DFT results

According to r2SCAN with HSE06 band edges, N on the O site (N_O) in trigonal SnSrTeO6 in P312 has a zero phonon line (hole capture at charge -1) of 3.03 eV, a relaxation energy (hole capture at charge -1) of 1.17 eV, a mean phonon energy (hole capture at charge -1) of 55 meV, a lower bound on the Huang Rhys factor (hole capture at charge -1) of 21.1, a classical barrier to nonradiative capture (hole capture at charge -1) of 0.75 eV and an emission peak if radiative (hole capture at charge -1) of 1.87 eV.

According to DFT (r2SCAN), CaAu2Al in R-3m has a plasma frequency of 6.62 eV, a rms Fermi velocity of 9.28 ×10⁵ m/s, a resistivity times mean free path of 11.1 ×10⁻¹⁶ Ω m², a lowest plasma frequency of 3.93 eV, a highest plasma frequency of 7.61 eV and a resistivity times mean free path along best axis of 8.71 ×10⁻¹⁶ Ω m².

According to r2SCAN+U shifted to the HSE06 gap, monoclinic KMnF4·H2O in C2/c has a refractive index at 589 nm (nearly perpendicular to the ab plane) of 1.47, a refractive index at 589 nm (at 8° from a) of 1.51 and a refractive index at 589 nm (along b) of 1.54.

At the r2SCAN+rVV10 level, rhombohedral BiAsTeSe2 in R3m shows a mean electron effective mass of 0.14 m_e.